We ran r²SCAN on Zr2CaF11 (space group Ibam) and found that its E_hull is 98 meV atom⁻¹, its cohesive energy is 5.37 eV/atom, its N(E_F) is 0.72 per eV per atom, its γ_band is 23.8 mJ/(mol K²) and its mass density is 3.39 g/cm^3.
We ran PBEsol+DMFT on arsenopyrite-type RhSb2 (-1.2% uniaxial strain along [100]) and found that its Sommerfeld constant is 0.258 mJ/(mol K²).
We ran r²SCAN+rVV10 on MoVS4 (space group P-6m2) and found that its E_hull is 7 meV atom⁻¹, its cohesive energy is 4.89 eV/atom, its N(E_F) is 0.12 per eV per atom, its γ_band is 1.62 mJ/(mol K²) and its mass density is 4.26 g/cm^3.
When MoNa3Cl6 (space group P-31c) is calculated with r²SCAN+U+rVV10, the isochoric molar heat capacity at 50 K is 76 J/(mol K), the isochoric molar heat capacity at 100 K is 158 J/(mol K), the isochoric molar heat capacity at 200 K is 218 J/(mol K), the isochoric molar heat capacity at 298 K is 234 J/(mol K), the isochoric molar heat capacity at 600 K is 246 J/(mol K) and the isochoric molar heat capacity at 1000 K is 248 J/(mol K).